DFT-r2SCAN predicts that Sr2Ni4GeAs3 (P-4m2) has a CIE 1976 lightness of 74, a CIELAB a* of -1, a CIELAB b* of 25 and a chroma C* of 25.
DFT-r2SCAN predicts that intermetallic SrRu2Sn3 (Cmcm) has a CIE 1976 lightness of 70, a CIELAB a* of 5, a CIELAB b* of 1 and a chroma C* of 5.
DFT-r2SCAN predicts that rutile niobium dioxide has a CIE 1976 lightness of 65, a CIELAB a* of 0.00, a CIELAB b* of 4 and a chroma C* of 4.
DFT-r2SCAN predicts that the strontium silicide Sr5Si3 (I4/mcm) has a CIE 1976 lightness of 73, a CIELAB a* of -1, a CIELAB b* of -4 and a chroma C* of 4.
DFT-r2SCAN predicts that the strontium americium vanadium oxide Sr2AmVO6 (Fm-3m) has a CIE 1976 lightness of 35, a CIELAB a* of 2, a CIELAB b* of -17 and a chroma C* of 17.
DFT-r2SCAN predicts that Au3Sb (Pm-3m) has a CIE 1976 lightness of 85, a CIELAB a* of 0.00, a CIELAB b* of -1 and a chroma C* of 1.
DFT-r2SCAN gives intermetallic MgGa4Al (P-6m2) a CIE 1976 lightness of 91, a CIELAB a* of -1, a CIELAB b* of -3 and a chroma C* of 3.
DFT-r2SCAN gives the thorium iron silicide ThFe2Si2 (I4/mmm) a CIE 1976 lightness of 75, a CIELAB a* of 1, a CIELAB b* of 3 and a chroma C* of 3.
DFT-r2SCAN predicts that the barium platinum germanide BaPtGe2 (Cmcm) has a CIE 1976 lightness of 70, a CIELAB a* of 0.00, a CIELAB b* of 1 and a chroma C* of 1.
DFT-r2SCAN predicts that intermetallic Zr4NiPd (Cmmm) has a CIE 1976 lightness of 81, a CIELAB a* of 2, a CIELAB b* of 3 and a chroma C* of 4.
DFT-r2SCAN predicts that ZrGe2 (zirconium digermanide) (Cmcm) has a CIE 1976 lightness of 79, a CIELAB a* of 1, a CIELAB b* of 1 and a chroma C* of 2.
DFT-r2SCAN gives the strontium platinum zinc silicide Sr2Pt4Zn3Si (P-4m2) a CIE 1976 lightness of 81, a CIELAB a* of 0.00, a CIELAB b* of 5 and a chroma C* of 5.
DFT-r2SCAN predicts that the lanthanum platinum gallium germanide La2Pt3GaGe4 (P-4m2) has a CIE 1976 lightness of 76, a CIELAB a* of 2, a CIELAB b* of 2 and a chroma C* of 3.
DFT-r2SCAN predicts that the holmium iridium germanide HoIrGe2 (Immm) has a CIE 1976 lightness of 72, a CIELAB a* of 0.00, a CIELAB b* of 0.00 and a chroma C* of 0.00.
DFT-r2SCAN predicts that D019 Fe3Ge (P63/mmc) has a CIE 1976 lightness of 79, a CIELAB a* of -1, a CIELAB b* of 1 and a chroma C* of 1.
DFT-r2SCAN predicts that Ca2Pt4Ga3As (P-4m2) has a CIE 1976 lightness of 85, a CIELAB a* of -1, a CIELAB b* of 12 and a chroma C* of 12.
r2SCAN+rVV10 gives the yttrium bismuth selenide Y4BiSe3 (Cmmm) a CIE 1976 lightness of 58, a CIELAB a* of 10, a CIELAB b* of -2 and a chroma C* of 10.
DFT-r2SCAN predicts that intermetallic Pt5In (Cmmm) has a CIE 1976 lightness of 85, a CIELAB a* of -1, a CIELAB b* of 3 and a chroma C* of 4.
r2SCAN+rVV10 gives SrSn4Se8 (R-3m) a CIE 1976 lightness of 59, a CIELAB a* of -1, a CIELAB b* of -4 and a chroma C* of 4.
DFT-r2SCAN predicts that intermetallic V3MnFe2 (P4/mmm) has a CIE 1976 lightness of 75, a CIELAB a* of 1, a CIELAB b* of -2 and a chroma C* of 2.
DFT-r2SCAN gives intermetallic Ba2Au4In2Al (I4/mmm) a CIE 1976 lightness of 80, a CIELAB a* of 5, a CIELAB b* of 6 and a chroma C* of 8.
DFT-r2SCAN gives intermetallic Ag5Au5Ga2 (C2/m) a CIE 1976 lightness of 90, a CIELAB a* of -1, a CIELAB b* of 10 and a chroma C* of 10.
DFT-r2SCAN gives LaYRu2Si4 (Pm) a CIE 1976 lightness of 72, a CIELAB a* of -1, a CIELAB b* of 1 and a chroma C* of 1.
DFT-r2SCAN gives Pd8Ge2P (C2/m) a CIE 1976 lightness of 78, a CIELAB a* of -1, a CIELAB b* of 4 and a chroma C* of 5.
DFT-r2SCAN gives the yttrium cobalt germanide Y2Co3Ge (P63/mmc) a CIE 1976 lightness of 79, a CIELAB a* of 2, a CIELAB b* of 3 and a chroma C* of 3.
DFT-r2SCAN gives intermetallic Ca8Mg2Sn (Immm) a CIE 1976 lightness of 79, a CIELAB a* of 0.00, a CIELAB b* of 6 and a chroma C* of 6.
DFT-r2SCAN predicts that intermetallic Cu2Au2In (C2/m) has a CIE 1976 lightness of 83, a CIELAB a* of 5, a CIELAB b* of 4 and a chroma C* of 6.
DFT-r2SCAN predicts that intermetallic MgRh6Zn (C2/m) has a CIE 1976 lightness of 86, a CIELAB a* of 0.00, a CIELAB b* of 0.00 and a chroma C* of 1.
DFT-r2SCAN gives Sc2CoNiGa4 (Amm2) a CIE 1976 lightness of 76, a CIELAB a* of 1, a CIELAB b* of 2 and a chroma C* of 2.
DFT-r2SCAN predicts that the barium rhodium nitride Ba2RhN2 (I4/mmm) has a CIE 1976 lightness of 63, a CIELAB a* of -2, a CIELAB b* of -2 and a chroma C* of 3.
DFT-r2SCAN gives intermetallic IrIn6 (P4/mmm) a CIE 1976 lightness of 89, a CIELAB a* of 1, a CIELAB b* of 2 and a chroma C* of 2.
DFT-r2SCAN predicts that intermetallic Ti5Ru6Ga (Immm) has a CIE 1976 lightness of 81, a CIELAB a* of -2, a CIELAB b* of -1 and a chroma C* of 2.